Calculated properties

[DFT-r2SCAN] Pd₅ScZn₄ [P4/mmm]: absorption of a small sphere in water (400 to 700 nm) = 27 μm²/μm³, absorption of a small sphere in water (700 to 1350 nm) = 4.9 μm²/μm³
[DFT-r2SCAN] YZn₅Zr₄ [P4/mmm]: absorption of a small sphere in water (400 to 700 nm) = 14 μm²/μm³, absorption of a small sphere in water (700 to 1350 nm) = 4.5 μm²/μm³
[r²SCAN+rVV10] Bi₂LaSb [P4/mmm]: absorption of a small sphere in water (400 to 700 nm) = 13 μm²/μm³, absorption of a small sphere in water (700 to 1350 nm) = 3.5 μm²/μm³
[DFT-r2SCAN] CaY₃Zn₂ [P4/mmm]: absorption of a small sphere in water (400 to 700 nm) = 26 μm²/μm³, absorption of a small sphere in water (700 to 1350 nm) = 6.0 μm²/μm³
[DFT-r2SCAN] Ga₂MgPd [Cmcm]: absorption of a small sphere in water (400 to 700 nm) = 17 μm²/μm³, absorption of a small sphere in water (700 to 1350 nm) = 3.7 μm²/μm³
[DFT-r2SCAN] V2Fe2Au [P4/mbm]: absorption of a small sphere in water (400 to 700 nm) = 12 μm²/μm³, absorption of a small sphere in water (700 to 1350 nm) = 4.1 μm²/μm³
[DFT-r2SCAN] Mn₂NbTi [Fm3̄m]: absorption of a small sphere in water (400 to 700 nm) = 7.1 μm²/μm³, absorption of a small sphere in water (700 to 1350 nm) = 5.0 μm²/μm³
[DFT-r2SCAN] AuPtRh₂Sc₄ [R3̄m]: absorption of a small sphere in water (400 to 700 nm) = 27 μm²/μm³, absorption of a small sphere in water (700 to 1350 nm) = 6.4 μm²/μm³
[DFT-r2SCAN] PtSnY [Pnma]: absorption of a small sphere in water (400 to 700 nm) = 16 μm²/μm³, absorption of a small sphere in water (700 to 1350 nm) = 7.9 μm²/μm³
[r²SCAN+rVV10] GaP₃Te₄Y₈ [R3̄m]: absorption of a small sphere in water (400 to 700 nm) = 12 μm²/μm³, absorption of a small sphere in water (700 to 1350 nm) = 11 μm²/μm³
[DFT-r2SCAN] AgRh₂Y₃ [P4/mmm]: absorption of a small sphere in water (400 to 700 nm) = 25 μm²/μm³, absorption of a small sphere in water (700 to 1350 nm) = 7.0 μm²/μm³
[DFT-r2SCAN] AgAu₃ [I4/mmm]: absorption of a small sphere in water (400 to 700 nm) = 34 μm²/μm³, absorption of a small sphere in water (700 to 1350 nm) = 0.82 μm²/μm³
[DFT-r2SCAN] AuPd₃Ta [C2/m]: absorption of a small sphere in water (400 to 700 nm) = 10 μm²/μm³, absorption of a small sphere in water (700 to 1350 nm) = 4.1 μm²/μm³
[r²SCAN+rVV10] Ca₂PdSb₂ [C2/m]: absorption of a small sphere in water (400 to 700 nm) = 15 μm²/μm³, absorption of a small sphere in water (700 to 1350 nm) = 8.2 μm²/μm³
[r²SCAN+rVV10] Se₄TeY₅ [C2/m]: absorption of a small sphere in water (400 to 700 nm) = 46 μm²/μm³, absorption of a small sphere in water (700 to 1350 nm) = 7.0 μm²/μm³
[DFT-r2SCAN] Ag₆Ga₃Sr₂ [R3̄c]: absorption of a small sphere in water (400 to 700 nm) = 19 μm²/μm³, absorption of a small sphere in water (700 to 1350 nm) = 4.1 μm²/μm³
[DFT-r2SCAN] WFe2Pt [P4/mmm]: absorption of a small sphere in water (400 to 700 nm) = 10 μm²/μm³, absorption of a small sphere in water (700 to 1350 nm) = 3.2 μm²/μm³
[DFT-r2SCAN] CuMgSrZn₂ [Imm2]: absorption of a small sphere in water (400 to 700 nm) = 29 μm²/μm³, absorption of a small sphere in water (700 to 1350 nm) = 2.8 μm²/μm³
[r²SCAN+rVV10] ZnSc2Te4 [Fd-3m]: absorption of a small sphere in water (400 to 700 nm) = 11 μm²/μm³, absorption of a small sphere in water (700 to 1350 nm) = 0.76 μm²/μm³
[DFT-r2SCAN] LaNiSb2 [I4/mmm]: absorption of a small sphere in water (400 to 700 nm) = 19 μm²/μm³, absorption of a small sphere in water (700 to 1350 nm) = 5.9 μm²/μm³
[DFT-r2SCAN] Rh2InGe [Pmmn]: absorption of a small sphere in water (400 to 700 nm) = 18 μm²/μm³, absorption of a small sphere in water (700 to 1350 nm) = 5.9 μm²/μm³
[DFT-r2SCAN] CuPbTb [P6₃mc]: absorption of a small sphere in water (400 to 700 nm) = 13 μm²/μm³, absorption of a small sphere in water (700 to 1350 nm) = 2.7 μm²/μm³
[DFT-r2SCAN] LaYPdAg [Amm2]: absorption of a small sphere in water (400 to 700 nm) = 24 μm²/μm³, absorption of a small sphere in water (700 to 1350 nm) = 7.9 μm²/μm³
[DFT-r2SCAN] NbPt₄Rh [C2/m]: absorption of a small sphere in water (400 to 700 nm) = 9.1 μm²/μm³, absorption of a small sphere in water (700 to 1350 nm) = 3.4 μm²/μm³
[DFT-r2SCAN] As₂Sc₃Te [I4/mmm]: absorption of a small sphere in water (400 to 700 nm) = 11 μm²/μm³, absorption of a small sphere in water (700 to 1350 nm) = 8.6 μm²/μm³
[DFT-r2SCAN] Al₄BaSr₂ [Immm]: absorption of a small sphere in water (400 to 700 nm) = 22 μm²/μm³, absorption of a small sphere in water (700 to 1350 nm) = 7.0 μm²/μm³
[DFT-r2SCAN] Pd₂Y₃Zn₇ [R3̄m]: absorption of a small sphere in water (400 to 700 nm) = 29 μm²/μm³, absorption of a small sphere in water (700 to 1350 nm) = 3.5 μm²/μm³
[DFT-r2SCAN] Zr4NbNi5Sn5 [R3m]: absorption of a small sphere in water (400 to 700 nm) = 7.5 μm²/μm³, absorption of a small sphere in water (700 to 1350 nm) = 0.86 μm²/μm³
[DFT-r2SCAN] SrIrPd2Al4 [R-3m]: absorption of a small sphere in water (400 to 700 nm) = 26 μm²/μm³, absorption of a small sphere in water (700 to 1350 nm) = 5.7 μm²/μm³
[DFT-r2SCAN] Mg₂PtSc [Cmcm]: absorption of a small sphere in water (400 to 700 nm) = 24 μm²/μm³, absorption of a small sphere in water (700 to 1350 nm) = 5.8 μm²/μm³
[DFT-r2SCAN] CeCo₂P₂ [I4/mmm]: absorption of a small sphere in water (400 to 700 nm) = 15 μm²/μm³, absorption of a small sphere in water (700 to 1350 nm) = 3.6 μm²/μm³
[r²SCAN+rVV10] BiGa [C2/m]: absorption of a small sphere in water (400 to 700 nm) = 7.5 μm²/μm³, absorption of a small sphere in water (700 to 1350 nm) = 1.6 μm²/μm³